formula, space group, system, functional, result
SrCaCdBiAs, No. 36, -, r2SCAN+rVV10, mean Bader charge (Sr) 1.42 e; mean Bader charge (Ca) 1.39 e; mean Bader charge (Cd) 0.12 e; mean Bader charge (Bi) -1.32 e; mean Bader charge (As) -1.61 e
CsBePO4, No. 62, conduction electrons, HSE06 + SOC, Seebeck coefficient at 300 K (doping 1e+18 per cm³) -390 μV/K; Seebeck coefficient at 300 K (doping 1e+19 per cm³) -201 μV/K; Seebeck coefficient at 300 K (doping 1e+20 per cm³) -66 μV/K
FeCoIr2, No. 123, -, r²SCAN, volume 13.0 Å³/atom
Cd4TeSe3, No. 25, conduction electrons, r2SCAN + SOC, Seebeck coefficient at 300 K (doping 1e+18 per cm³) -197 μV/K; Seebeck coefficient at 300 K (doping 1e+19 per cm³) -65 μV/K
LaAuAs, No. 156, -, r²SCAN, interband ε2 (0.5 eV) 0.57; interband ε2 (0.75 eV) 9.1; interband ε2 (1 eV) 7.1; interband ε2 (1.25 eV) 10; interband ε2 (1.5 eV) 14; interband ε2 (2 eV) 20
W3MoSe2S6, No. 156, -, r2SCAN+rVV10 and r2SCAN, elastic constant (C11) 238 GPa; elastic constant (C12) 54.9 GPa; elastic constant (C13) 10.6 GPa; elastic constant (C33) 48.7 GPa; elastic constant (C44) 15.8 GPa; elastic constant (C14) 0.0 GPa
Cs6IBr5, No. 12, -, HSE, calculated least direct gap 5.20 eV; calculated band gap with spin-orbit coupling 4.93 eV; calculated least direct gap with spin-orbit coupling 4.93 eV
Sr4Ga11Ge12, No. 223, (110) slab, r²SCAN, work function 3.97 eV